First-principles data

We ran r²SCAN on Ac2Hg3O6 (#12) and found that its mean Bader charge (Hg) is 0.82 e, its mean Bader charge (Ac) is 2.33 e and its mean Bader charge (O) is -1.19 e.
When BaMnO(BO3) (#62) is calculated with r²SCAN+U, the elastic constant (C44) is 67.1 GPa, the elastic constant (C55) is 34.8 GPa and the elastic constant (C66) is 19.1 GPa.
We ran r²SCAN+U on MnFe3Sb2(PO4)6 (#1) and found that its mean Bader charge (Mn) is 1.95 e, its mean Bader charge (Fe) is 2.05 e, its mean Bader charge (Sb) is 2.12 e, its mean Bader charge (P) is 3.89 e and its mean Bader charge (O) is -1.49 e.
We ran r²SCAN+rVV10 on C3H8N4O2S (#14) and found that its hole mass (along c) is 1.4 m_e and its hole mass (along b) is 9.6 m_e.
We ran r²SCAN+rVV10 with HSE06 band edges on Ga vacancy in Ag2Ga2Te3Se (C2) (remark: further charges may be stable) and found that its unpaired electrons (charge -2) is 1 and its unpaired electrons (charge -3) is 0.00.
We ran PBEsol on Ni2Cu4Al9 (#164) (at 5 GPa) and found that its volume is 13.7 Å³/atom.
When Ti6Nb5Pt (Immm) is calculated with r²SCAN, the states at Fermi level with spin-orbit coupling is 1.45 per eV per atom and the cohesive energy with spin-orbit coupling is 5.54 eV/atom.
When Nb8Ga (#69) is calculated with r²SCAN, the shear modulus is 48.2 GPa, the Young's modulus is 132 GPa, the Poisson ratio is 0.37, the density is 8.46 g/cm³, the hydrostatic bulk modulus is 173 GPa and the universal anisotropy index is 0.12.
When BaCdNiF6 (#163) is calculated with r²SCAN+U, the energy above hull is 51 meV/atom and the density is 4.68 g/cm³.
We ran r²SCAN+rVV10 on amorphous Si21In11Te68 (remark: a learned potential made the glass; this method failed its lab check; its conductivities tend to be low) and found that its Allen-Feldman thermal conductivity (600 K) is 0.113 W/(m K).
When a (1 1 -2)-oriented surface of RbCrV2O7 (#13) (terminated by a half layer of O over a half layer of O and O) is calculated with r²SCAN+U, the moment within spheres of topmost atoms (Cr) is 2.30 μB.
When a (0 1 0)-oriented surface of Sc5SeS5 (#2) (10.9 Å film) is calculated with HSE12s (remark: doubtful: it includes the strain energy of another functional's geometry), the surface energy is 1.50 J/m2.
We ran r²SCAN on SiN2 (#205) (anion: N) and found that its energy of hydrolysis to NH3 is -1.23 eV per H₂O.
When glassy SiBCH (atomic ratio Si:B:C:H = 14:52:14:20, 2.063 g/cm3) is calculated with r²SCAN with HSE06's shift (remark: a learned potential made the glass; this method failed a lab check: refractive index), the refractive index at 633 nm is 3.108.
When HfZrS6 (#6) is calculated with r²SCAN+rVV10, the volume is 20.7 Å³/atom.
When W3Ru3Ir2 (#47) is calculated with r²SCAN, the states at the Fermi level is 0.64 per eV per atom.